DFT results

Task: estimate the r2SCAN+rVV10 result for C3H15Cl3MnNO3P (P2_1, No. 4).
Answer: elastic constant (C11) 35.9 GPa, elastic constant (C12) 11.2 GPa, elastic constant (C13) 14.3 GPa, elastic constant (C22) 35.8 GPa, elastic constant (C23) 14.0 GPa and elastic constant (C33) 37.6 GPa

Task: estimate the r2SCAN+rVV10 result for K3SnSe3 (P2_1/c, No. 14).
Answer: elastic constant (C44) 10.8 GPa, elastic constant (C55) 12.7 GPa, elastic constant (C66) 11.5 GPa, elastic constant (C15) 0.5 GPa, elastic constant (C25) -0.1 GPa and elastic constant (C35) 3.2 GPa

Task: estimate the r2SCAN+U result for MgZnMn2O6 (R3, No. 146).
Answer: elastic constant (C15) 4.1 GPa

Q: What does DFT-r2SCAN give for Cu2InTeS2 (Cc)?
A: The elastic constant (C11) is 107 GPa, the elastic constant (C12) is 51.9 GPa, the elastic constant (C13) is 49.1 GPa, the elastic constant (C22) is 108 GPa, the elastic constant (C23) is 43.8 GPa and the elastic constant (C33) is 109 GPa.

Q: What does DFT-r2SCAN give for Zn2AlAsO6 (C2/c)?
A: The elastic constant (C44) is 117 GPa, the elastic constant (C55) is 55.8 GPa, the elastic constant (C66) is 34.7 GPa, the elastic constant (C15) is 14.6 GPa, the elastic constant (C25) is 30.0 GPa and the elastic constant (C35) is -26.3 GPa.

Task: estimate the DFT-r2SCAN result for dihydroxyaluminum sodium carbonate (NaAl(CO3)(OH)2) (Imma, No. 74).
Answer: elastic constant (C44) 17.9 GPa, elastic constant (C55) 28.6 GPa and elastic constant (C66) 10.2 GPa

Q: What does DFT-r2SCAN give for BaAl4O7 (C2/c, No. 15)?
A: The elastic constant (C46) is -0.4 GPa.

Task: estimate the r2SCAN+rVV10 result for FeTiTe3 (P2_1/m, No. 11).
Answer: elastic constant (C44) 21.1 GPa, elastic constant (C55) 14.4 GPa, elastic constant (C66) 10.5 GPa, elastic constant (C15) -1.2 GPa, elastic constant (C25) 0.5 GPa and elastic constant (C35) -10.2 GPa

Task: estimate the r2SCAN+U result for FeV(PO4)2 (P1).
Answer: elastic constant (C44) 59.0 GPa, elastic constant (C55) 50.2 GPa, elastic constant (C66) 50.3 GPa, elastic constant (C14) 12.8 GPa, elastic constant (C15) -4.3 GPa and elastic constant (C16) 14.1 GPa

Task: estimate the r2SCAN+rVV10 result for C2H7AgN6O (P2_1/c, No. 14).
Answer: elastic constant (C44) 6.5 GPa, elastic constant (C55) 31.2 GPa, elastic constant (C66) 11.0 GPa, elastic constant (C15) 45.8 GPa, elastic constant (C25) 2.7 GPa and elastic constant (C35) 9.8 GPa

Q: What does DFT-r2SCAN give for CuSnAsS4 (Imma, No. 74)?
A: The elastic constant (C44) is 44.0 GPa, the elastic constant (C55) is 37.4 GPa and the elastic constant (C66) is 26.4 GPa.

Q: What does r2SCAN+rVV10 give for AsTe (P-1, No. 2)?
A: The elastic constant (C45) is 0.9 GPa, the elastic constant (C46) is -1.4 GPa and the elastic constant (C56) is 0.4 GPa.

Q: What does DFT-r2SCAN give for Ti4V2Mo (R-3m, No. 166)?
A: The elastic constant (C11) is 195 GPa, the elastic constant (C12) is 117 GPa, the elastic constant (C13) is 89.5 GPa, the elastic constant (C33) is 189 GPa, the elastic constant (C44) is 53.7 GPa and the elastic constant (C14) is -4.0 GPa.

Q: What does DFT-r2SCAN give for La2Au4Zn3Ge (P-4m2)?
A: The elastic constant (C11) is 133 GPa, the elastic constant (C12) is 62.2 GPa, the elastic constant (C13) is 92.7 GPa, the elastic constant (C33) is 118 GPa, the elastic constant (C44) is 24.3 GPa and the elastic constant (C66) is 13.9 GPa.

Q: What does r2SCAN+rVV10 give for AuGaSe2 (Cc, No. 9)?
A: The elastic constant (C11) is 79.9 GPa, the elastic constant (C12) is 29.7 GPa, the elastic constant (C13) is 37.4 GPa, the elastic constant (C22) is 45.7 GPa, the elastic constant (C23) is 25.1 GPa and the elastic constant (C33) is 37.9 GPa.

Task: estimate the r2SCAN+rVV10 result for C9H8O4S (P-1, No. 2).
Answer: elastic constant (C24) 3.2 GPa, elastic constant (C25) 1.0 GPa, elastic constant (C26) 4.9 GPa, elastic constant (C34) 6.7 GPa, elastic constant (C35) 1.1 GPa and elastic constant (C36) 1.2 GPa

Q: What does r2SCAN+rVV10 give for C16H22N2 (P-1, No. 2)?
A: The elastic constant (C44) is 3.7 GPa, the elastic constant (C55) is 5.7 GPa, the elastic constant (C66) is 14.8 GPa, the elastic constant (C14) is -1.8 GPa, the elastic constant (C15) is -5.0 GPa and the elastic constant (C16) is 7.3 GPa.

Q: What does DFT-r2SCAN give for rhombohedral alite (tricalcium silicate)?
A: The elastic constant (C11) is 199 GPa, the elastic constant (C12) is 86.9 GPa, the elastic constant (C13) is 60.4 GPa, the elastic constant (C33) is 172 GPa, the elastic constant (C44) is 48.6 GPa and the elastic constant (C14) is -3.4 GPa.

Task: estimate the DFT-r2SCAN result for CrIr (Pmma).
Answer: elastic constant (C11) 478 GPa, elastic constant (C12) 95.4 GPa, elastic constant (C13) 126 GPa, elastic constant (C22) 455 GPa, elastic constant (C23) 137 GPa and elastic constant (C33) 449 GPa

Q: What does r2SCAN+U give for iron tellurate (Fe2TeO6) (P4_2/mnm, No. 136)?
A: The elastic constant (C11) is 263 GPa, the elastic constant (C12) is 168 GPa, the elastic constant (C13) is 144 GPa, the elastic constant (C33) is 412 GPa, the elastic constant (C44) is 104 GPa and the elastic constant (C66) is 184 GPa.

Task: estimate the DFT-r2SCAN result for La2AlSn2 (C2/m, No. 12).
Answer: elastic constant (C46) 2.8 GPa

Task: estimate the r2SCAN and HSE06 result for Gd3InO6 (Cmc21).
Answer: elastic constant (C11) 233 GPa, elastic constant (C12) 80.9 GPa, elastic constant (C13) 88.4 GPa, elastic constant (C22) 218 GPa, elastic constant (C23) 73.4 GPa and elastic constant (C33) 297 GPa

Task: estimate the DFT-r2SCAN result for Ba2Au3Ga (Pmm2).
Answer: elastic constant (C44) 14.3 GPa, elastic constant (C55) 20.2 GPa and elastic constant (C66) 18.0 GPa

Q: What does DFT-r2SCAN give for D019 Fe3Ge?
A: The elastic constant (C11) is 233 GPa, the elastic constant (C12) is 100 GPa, the elastic constant (C13) is 78.3 GPa, the elastic constant (C33) is 287 GPa and the elastic constant (C44) is 34.6 GPa.